Calculated properties

Within r²SCAN with HSE06 band edges, a titanium vacancy in SrCaTi2O6 [Pmc21] is found to have a no. of unpaired electrons for defect charge +2 of 0.00, a no. of unpaired electrons for defect charge +1 of 1, a no. of unpaired electrons for defect charge 0 of 0.00 and a no. of unpaired electrons for defect charge -4 of 0.00.